Computed values

| crystal | space group | case | theory | formation energy [eV/atom] |
|---|---|---|---|---|
| sodium thallium sulfide NaTlS | P3m1 | - | SCAN+rVV10 | -0.8 |
| C17H13AgClN3O4S | P-1 | - | r²SCAN+rVV10 | -0.2 |
| MgTiCu4 | F-43m | - | r2SCAN meta-GGA | -0.1 |
| CF20In5N2O4Ta5 | Pm | no spin | HSE06 hybrid DFT | -2.6 |
| GeNi2S3 | Cc | - | r2SCAN meta-GGA | -0.3 |
| CsCl-type CsAu | Pm-3m | - | HSEsol | -0.2 |
| cadmium zinc molybdenum nitride CdZnMo2N4 | P-3m1 | - | r2SCAN meta-GGA | -0.3 |
| tantalum tin silicide Ta5Sn2Si | I4/mcm | - | r2SCAN meta-GGA | -0.2 |